Calculated properties

TiGeO4 [P21/c] by r2SCAN + spin-orbit coupling → undoped Seebeck coefficient (best conducting, 900 K) -507 μV/K
HfZr4C4 [C2/m] by r2SCAN → energy of formation -0.96 eV/atom
Na3AsS3 [P2_13] by r2SCAN (remark: signs depend on the cell's orientation) → piezoelectric stress coefficient (e14) 0.09 C/m²
CaHf(BO3)2 [R-3] by r2SCAN → hole mass (in the ab plane) 1.7 m_e, hole mass (along c) 5.5 m_e
ScAu6Si2 [P4/mmm] by r2SCAN → states at the Fermi level 0.31 per eV per atom
MgNi2Sn4 [R-3m] by r2SCAN → nearest neighbours (Ni–Sn) 2.61 Å, nearest neighbours (Mg–Ni) 2.75 Å
Cs2MgVF6 [Fm-3m] by HSE06 → sizes of the largest moments within atomic spheres (V) 2.35 μB
Pr2TiO5 [Pnma], temp. 600 K by r2SCAN → frequency below which heat is carried (50%) 55 cm-1, frequency below which heat is carried (90%) 242 cm-1
PdSnBi [F-43m] by r2SCAN+rVV10 → calculated band gap with spin-orbit coupling 0.00 eV
m-HfO2, lanthanum substitutional on hafnium complexed with a strontium substitutional on hafnium by r2SCAN → lowest energy found relative to the nearest pair (charge -3, 4.54 Å apart) -0.05 eV
WZ InAs, zirconium substitutional on indium by HSE06 → transition level above valence band (+1/0) 0.47 eV, transition level below conduction band (+1/0) 0.00 eV
Er2Pt2In [P4/mbm] by SevenNet-0 (machine-learned potential) → elastic constant C44 32.64 GPa, Poisson's ratio (Hill average) 0.378, longitudinal speed of sound in a polycrystal 3.294 km/s, transverse speed of sound in a polycrystal 1.457 km/s, elastic Debye temperature 174.9 K
Nd6WO12 [R-3] by r2SCAN shifted to the HSE06 gap (remark: 4f levels left out) → onset of direct absorption at 1 per μm 4.47 eV, calculated onset above band gap 0.06 eV, onset of direct absorption at 10 per μm 4.95 eV, direct absorption at 589 nm 0.00 per μm, efficiency of an ideal solar cell 0.5 μm thick by direct absorption 0.0 %
Cs2CdGe3S8 [P2_12_12_1] by B3LYP → calculated band gap 3.70 eV; vs lab value: band gap = 3.38 eV (orthorhombic)
Rb2PdSSe [Imm2] by PET-OMat-S (machine-learned potential) → bulk modulus 28 GPa
CFN [Imm2] by HSE03 (remark: doubtful) → hole mass (harmonic mean over directions) 4.059 m_e